When monoclinic Mg4InGa (space group #12) is calculated with DFT (r2SCAN), the formation energy is -0.1 eV per atom.
When Cu2NiSnSe4 (space group C2) is calculated with DFT (r2SCAN), the electrons per atom (filled shells, Sn 5p) is 2.0, the electrons per atom (filled shells, Se 4p) is 4.7 and the band centre from the Fermi level (filled shells, Se 4p) is -3.90 eV.
We ran r²SCAN+rVV10 on orthorhombic NiGe (101) covered by trigonal Co2AlSi2 (0001) and found that its work of separation is 2.91 J/m², its shortest distance across is 2.14 Å and its contact potential is 0.42 eV.
We ran r²SCAN+rVV10 on Cs2CuCl4 (space group Pnma) and found that its isochoric specific heat at 298 K is 0.356 J/(g K).
When YNi2RhB (space group P4/mmm) is calculated with DFT (r2SCAN), the shear modulus is 34.4 GPa, the Young's modulus is 96.7 GPa, the Poisson ratio is 0.40, the density is 7.96 g/cm³, the hydrostatic bulk modulus is 169 GPa and the universal anisotropy index is 4.5.
We ran HSE06 with spin–orbit coupling on tetragonal TaSiAs (space group #129) and found that its undoped carriers of each sign (300 K) is 6.1e+20 per cm³, its undoped carriers of each sign (600 K) is 7.3e+20 per cm³ and its undoped carriers of each sign (900 K) is 9.1e+20 per cm³.
When hexagonal PdCd2In (space group #194) is calculated with DFT (r2SCAN), the colour CIELAB (L*) is 86, the colour CIELAB (a*) is 0.00, the colour CIELAB (b*) is -1 and the colour CIELAB (C*) is 1.
We ran DFT (r2SCAN) on dilute substitutional O on the N site in tetragonal ZrTiN2 (space group #123) and found that its heat of solution at saturation is 0.32 eV and its change of volume is 1.4 Å³ per solute atom.
When BaAgSeF (space group P4/nmm) is calculated with DFT (r2SCAN), the thermal pressure at 300 K (a) is 3.7 MPa/K, the thermal pressure at 300 K (b) is 3.7 MPa/K and the thermal pressure at 300 K (c) is 2.8 MPa/K.
When tetragonal ScSnMoO6 (space group #102) (for T = 600 K) is calculated with r²SCAN+U, the frequency below which heat is carried (50%) is 81 cm-1 and the frequency below which heat is carried (90%) is 220 cm-1.
We ran r²SCAN+rVV10 on tetragonal Na4HgBr4 (space group #87) and found that its formation energy is -1.5 eV per atom.
We ran DFT (PBEsol) on tetragonal Cu4TeSe5 (space group #87) and found that its density is 7.182 g/cm³, its mean distance to the nearest neighbour is 2.528 Å, its lattice constant a is 8.219 Å, its lattice constant c is 5.317 Å and its mean distance from the Cu site to its 6 nearest neighbours is 2.593 Å.
We ran DFT (r2SCAN) on orthorhombic La2PdZn5 (space group #63) and found that its interband ε2 (0.5 eV) is 101, its interband ε2 (0.75 eV) is 74, its interband ε2 (1 eV) is 53, its interband ε2 (1.25 eV) is 40, its interband ε2 (1.5 eV) is 28 and its interband ε2 (2 eV) is 15.
When monoclinic C7H5AgN4 (space group #14) is calculated with r²SCAN+rVV10, the volume is 10 Å³ per atom.
When monoclinic Ca2BiScGe2O9 (space group #14) is calculated with DFT (r2SCAN), the calculated band gap is 4.0 eV.
When triclinic SrCeAg2Br8 (space group #2) is calculated with hybrid DFT (HSE06), the calculated least direct gap is 1.52 eV and the calculated band gap with spin-orbit coupling is 1.45 eV.
We ran r²SCAN shifted to the HSE06 gap on orthorhombic LaZnInS3 (space group #62) and found that its refractive index at long wavelengths is 2.71, its electronic permittivity is 7.35, its refractive index at 589 nm is 3.05, its birefringence at long wavelengths is 0.085, its birefringence at 589 nm is 0.264 and its onset of direct absorption at 1 per μm is 2.17 eV.
When 1T-HfSe2 (space group #164) (+1.6% [1-100] uniaxial strain, lateral dimensions fixed) is calculated with PET-MAD-S 1.6+D3(BJ) (machine-learned potential), the lowest optical phonon at the zone centre (negative if imaginary) is 109.5 cm⁻¹.
We ran DFT (r2SCAN) on orthorhombic K2BO2(OH) (space group #62) and found that its electrons per atom (filled shells, O 2p) is 5.1 and its band centre from the valence band top (filled shells, O 2p) is -2.42 eV.
We ran OFR2 on tetragonal Sc6InGa (space group #123) and found that its density of states within about 0.4 eV of the Fermi level is 1.399 states/eV per atom.
We ran DFT (r2SCAN) on Mg4Zn3In (space group P4/mmm) and found that its states at the Fermi level is 0.35 per eV per atom.
When hexagonal Sr3AuGa3Ge2 (space group #189) is calculated with DFT (r2SCAN), the wavelength (dip in reflectance) is 420 nm and the reflectance (dip in reflectance) is 52 %.
When tetragonal CdBeS2 (space group #122) is calculated with r²SCAN+rVV10, the magnetic moment is 0.0 μB per atom.
We ran r²SCAN+U on orthorhombic PbCuVO4(OH) (space group #62) and found that its energy above hull is 0.0 meV/atom, its density is 6.21 g/cm³ and its formation energy with spin-orbit coupling is -1.637 eV/atom. Experimentally, it has a density of 5.9 g/cm³ (mottramite).